DFT results

Crystal & Symmetry & Theory & Remark & Result \\
\hline
CaCuAsO4 & Imma, #74 & r²SCAN & has imaginary modes & most imaginary phonon frequency -67 cm-1; highest phonon frequency 922 cm-1; highest longitudinal phonon frequency at gamma 922 cm-1 \\
CaSiAs2 & I-42d, #122 & r²SCAN & has imaginary modes & most imaginary phonon frequency -52 cm-1; highest phonon frequency 441 cm-1; highest longitudinal phonon frequency at gamma 438 cm-1 \\
Cu2NiF9 & C2 & r2SCAN+U & has imaginary modes & most imaginary phonon frequency -88 cm-1; highest phonon frequency 653 cm-1; highest longitudinal phonon frequency at gamma 640 cm-1 \\
lanthanum hafnium oxynitride & I212121, #24 & r²SCAN & has imaginary modes & most imaginary phonon frequency -63 cm-1; highest phonon frequency 859 cm-1; highest longitudinal phonon frequency at gamma 859 cm-1 \\
MgInTiS4 & Imma, #74 & r²SCAN & has imaginary modes & most imaginary phonon frequency -25 cm-1 \\
La5AuSe8 & I-4, #82 & r2SCAN+rVV10 & has imaginary modes & most imaginary phonon frequency -81 cm-1; highest phonon frequency 208 cm-1; highest longitudinal phonon frequency at gamma 208 cm-1 \\
TlAgHfCl6 & P-31c, #163 & r2SCAN+rVV10 & has imaginary modes & most imaginary phonon frequency -25 cm-1; highest phonon frequency 325 cm-1 \\
Sr2P2Se6 & R-3, #148 & r2SCAN+rVV10 & has imaginary modes & most imaginary phonon frequency -14 cm-1; highest phonon frequency 497 cm-1 \\